First-principles data

When InBN2 in P-4m2 (-2% biaxial strain in the (001) plane) is calculated with PBE+D3, the strain energy per atom is 9.861 meV atom⁻¹ and the ⟨σ_∥⟩ (tension positive) is -7.839 GPa. We ran DFT (PBEsol) on chalcopyrite SnZnAs2 (remark: without LO-TO splitting) and found that its highest-frequency Γ mode without LO–TO splitting is 239 cm⁻¹. When MoSi7C8 in R3m is calculated with DFT-LDA (remark: doubtful: it includes the strain energy of another functional's geometry), the enthalpy of formation is -0.12 eV atom⁻¹. When WMo2 in I4/mmm is calculated with EAM (force field), the modulus of rigidity (Hill average) is 132.9 GPa, the Young's modulus (Voigt–Reuss–Hill average) is 347.3 GPa, the elastic modulus C11 is 490.9 GPa, the elastic modulus C12 is 203.1 GPa, the elastic modulus C13 is 204.3 GPa and the elastic modulus C33 is 493.2 GPa.